DFT results

According to r²SCAN+U, tetragonal CaMg$_{14}$CoO$_{16}$ in P4/mmm has a minimum magnesium–oxygen bond distance d$_{min}$ of 2.01 Å, a minimum cobalt–oxygen bond distance d$_{min}$ of 2.13 Å and a minimum calcium–oxygen bond distance d$_{min}$ of 2.14 Å.
At the r²SCAN level, tetragonal Hf$_{2}$TiIn in P4/mmm shows a minimum hafnium–titanium bond distance d$_{min}$ of 2.96 Å and a minimum hafnium–indium bond distance d$_{min}$ of 3.05 Å.
According to r²SCAN, monoclinic YPd$_{8}$P$_{2}$ in C2/m has a minimum palladium–phosphorus bond distance d$_{min}$ of 2.24 Å and a minimum yttrium–palladium bond distance d$_{min}$ of 3.08 Å.
At the r²SCAN+rVV10 level, monoclinic CsYHgI$_{6}$ in C2 shows a minimum mercury–iodine bond distance d$_{min}$ of 2.74 Å, a minimum yttrium–iodine bond distance d$_{min}$ of 2.96 Å and a minimum cesium–iodine bond distance d$_{min}$ of 3.76 Å.